Computed values

Crystal & Space group & Case & Theory & Main component V$_{zz}$ of the fluorine EFG tensor [10²¹ V/m²] & η$_Q$(F) \\
\hline
Cs$_2$LiYF$_6$ & Fm$\bar{3}$m & element: F & r2SCAN+rVV10 & 2.17 & 0.00 \\